Computed values

Crystal	Symmetry	Case	Theory	Lattice thermal conductivity within one 100 nm grain (a) [W/(m K)]	Lattice thermal conductivity within one 100 nm grain (b) [W/(m K)]	Lattice thermal conductivity within one 100 nm grain (c) [W/(m K)]
Mg2Al3TiS8	R-3m	at 300 K	r²SCAN	4.7	4.7	4.5
trigonal MgMnO6Te	#149	at 600 K	r2SCAN+U	5.7	5.7	2.6
X2-Er2SiO5	C2/c	at 600 K	r²SCAN	1.7	1.8	1.7
orthorhombic Ba2Sb2Zn	#36	at 300 K	r2SCAN+rVV10	0.93	0.44	0.65
InGa2CrS6	C2/c	at 300 K	r²SCAN	1.1	1.1	1.5
tetragonal AsCaRb	#129	at 300 K	r2SCAN+rVV10	1.8	1.8	0.76
TmNbO4	C2/c	at 600 K	r²SCAN	2.6	2.1	2.6
monoclinic Cd2Mg2SeTe3	#5	at 300 K	r2SCAN+rVV10	1.9	1.9	2.0